Calculated properties

SCAN run on orthorhombic SnPtS4 (Imma, no. 74), in the SnPtSe4 lattice finished: directionally averaged hole effective mass (harmonic mean) = 0.886 mₑ
PET-MAD-S 1.6 (machine-learned potential) run on Mo2N (P-31m) finished: wavenumber of the lowest-lying optical phonon at the Brillouin zone centre (negative if imaginary) = 150.7 cm^-1
r2SCAN+rVV10 run on non-crystalline Ta-Hf-La-Nb-O (cation ratio Ta:Hf:La:Nb = 48:26:15:11) (remark: a learned potential made the glass) finished: c_v (harmonic, 100 K) = 0.134 J/g·K, c_v (harmonic, 150 K) = 0.195 J/g·K, c_v (harmonic, 200 K) = 0.241 J/g·K, c_v (harmonic, 250 K) = 0.277 J/g·K, c_v (harmonic, 300 K) = 0.303 J/g·K, c_v (harmonic, 400 K) = 0.337 J/g·K
hybrid DFT (HSE06) run on ZnAl2GeN4 (I-42m) finished: calculated band gap = 4.23 eV
DFT (PBEsol) run on Ga3Al2N2Sb3 (I-4m2) finished: wavenumber of the lowest-lying optical phonon at the Brillouin zone centre (negative if imaginary) = 27.82 cm^-1
r2SCAN+rVV10 run on monoclinic RbCrP2Se2S5 (C2, no. 5) finished: magnetic moment per atom = 0.00 μ_B/atom
DFT (r2SCAN) run on LiTlZnSe2 (C2/m) finished: ΔH_f = -0.88 eV per atom
DFT (r2SCAN) run on CuScOSe (P4/nmm), (101) surface, ending in Se over CuO, from the bulk band edges finished: surface ionization potential = 5.52 eV